DFT results

DFT (r2SCAN) run on InScF4 (space group C2/c, #15) finished: principal EFG component Vzz at the Sc site = -2.52 ×10²¹ V/m², η of the EFG at Sc = 0.21, unsigned quadrupole coupling constant (QCC) of Sc = 13.4 MHz, highest NQR transition frequency for Sc = 2.86 MHz, principal EFG component Vzz at the In site = -7.03 ×10²¹ V/m², η of the EFG at In = 0.06
r2SCAN shifted to the HSE06 gap run on Cs2NiH6 (space group Fm-3m) finished: zero-frequency electronic refractive index = 1.72, high-frequency dielectric constant ε∞ = 2.95, refractive index at 589 nm = 1.76, Abbe no. = 21, lowest photon energy with direct absorption coefficient α_dir ≥ 1 μm⁻¹ = 4.55 eV, computed absorption edge offset above Eg = 0.05 eV
hybrid DFT (HSE06) run on Bi2FeO7Se2Cl3 (space group P21/m, #11) finished: computed band gap Eg = 3.1 eV
DFT (r2SCAN) run on PdIr5Ta2 (space group P4/mmm, #123) finished: shear modulus = 196 GPa, Young's modulus (Y) = 491 GPa
r2SCAN+U run on MnYBa2O6 (space group Fm-3m, #225) finished: dNN(Mn–O) = 1.91 angstrom, dNN(Y–O) = 2.23 angstrom, dNN(Ba–O) = 2.93 angstrom
r2SCAN+U run on AgVS2O8 (space group C2/m, #12) finished: electron effective mass along b = 1.3 m0, electron effective mass at 3° from the normal to the bc plane = 9.6 m0
DFT (r2SCAN) run on Cu2Zn0.75Co0.25GeS4 (space group I-42m), random alloy finished: mean absolute spin magnetic moment within Co atomic spheres = 2.25 μB
r2SCAN+rVV10 with HSE06 band edges run on alpha-SnO (space group P4/nmm, #129), interstitial hydrogen finished: (0/+1) defect level above the top of the valence band = 0.26 eV, (0/+1) defect level below the bottom of the conduction band = 0.01 eV
r2SCAN+rVV10 run on HfTa4SSe9 (space group R3m, #160) finished: density of states N(E) averaged over approximately EF ± 0.4 eV = 0.548 states/eV per atom
DFT (r2SCAN) run on Al3AuSc2 (space group Pmm2, #25) finished: mean Bader atomic volume of scandium = 11.9 Å³, mean Bader atomic volume of gold = 30.9 Å³, mean Bader atomic volume of aluminum = 18.6 Å³
DFT-PBEsol run on CdPb4Te5 (space group Immm, #71) finished: lowest ω_opt(Γ) (< 0 if imaginary) = -36.95 cm-1
DFT (r2SCAN) run on IrFe3 (space group P4/mmm, #123) (remark: metallic, and in good metals electrons carry most of the heat) finished: Pugh's ratio B/G = 2.20, longitudinal elastic wave velocity (vl) = 5.45 km/s, transverse acoustic velocity = 2.90 km/s, Debye-averaged speed of sound = 3.24 km/s, Debye temperature θD = 413 K, κ_min = 1.2 W m-1 K-1